Calculated properties

* Li2HfTiIr2GeSi (R3m): r2SCAN unit cell volume (hexagonal axes) 339.8 Å³, number of formula units Z 3
* WC-type tantalum mononitride: PBEsol unit cell volume (Z = 1) 21.25 Å³, volume per atom 10.62 Å³
* PbLiRbO3 (Cmcm): r2SCAN+rVV10 unit cell volume (24 atoms) 370.3 Å³, volume per atom 15.43 Å³
* RuCuNi6Co4 (I4/mmm): SevenNet-0 (machine-learned potential) unit-cell volume (24 atoms) 272.1 Å³, volume per atom 11.34 Å³